{"formula": "GaAg₅Mg₆", "sg": "Cmmm", "xc": "DFT (r2SCAN)", "energy above hull [meV/atom]": 7, "cohesive energy [eV/atom]": 2.49, "states at Fermi level [per eV per atom]": 0.27, "unenhanced Sommerfeld coefficient [mJ/(mol K²)]": 7.4, "density [g/cm³]": 5.78}
{"formula": "PbInBa₂P", "sg": "P2₁/m", "xc": "r2SCAN+rVV10", "energy above hull [meV/atom]": 32, "cohesive energy [eV/atom]": 3.63, "states at Fermi level [per eV per atom]": 0.03, "unenhanced Sommerfeld coefficient [mJ/(mol K²)]": 0.30, "density [g/cm³]": 5.64, "formation energy with spin-orbit coupling [eV/atom]": -0.896}